First-principles data

AgCuHgS$_4$Sn (I$\bar{4}$) was studied in r2SCAN+rVV10, where its unit-cell volume (Z = 2) equals 361.4 Å³.

Within PET-OMat-S (machine-learned potential), AlC$_2$W (P$\bar{6}$m2) is found to have a unit-cell volume (4 atoms) of 46.92 Å³ and a volume per atom of 11.73 Å³.

Ag$_3$Ca$_3$PSb$_2$ (P$\bar{6}$2m) was studied in DFT-r2SCAN, where its unit-cell volume (Z = 1) equals 210.7 Å³ and its volume per atom equals 23.42 Å³.

PbSi3C3Sn (Pm) was studied in DFT-PBEsol, where its unit-cell volume equals 125.8 Å³ and its number of atoms in the cell equals 8.

CrPt4CuZn4 (P4mm) was studied in DFT-PBE, where its unit-cell volume equals 143.0 Å³ and its number of formula units Z equals 1.

Within OFR2, Hf2Ta3N4 (P-3m1) is found to have a unit-cell volume (9 atoms) of 106.6 Å³ and a volume per atom of 11.84 Å³.

Within vdW-DF3-opt2, NiPdTi$_4$ (P4/mmm) is found to have a unit-cell volume (Z = 1) of 90.23 Å³ and a volume per atom of 15.04 Å³.

Within DFT-r2SCAN, Co$_2$CrIn (I4/mmm) is found to have a unit-cell volume of 104.8 Å³, a number of atoms in the cell of 8 and a volume per atom of 13.10 Å³.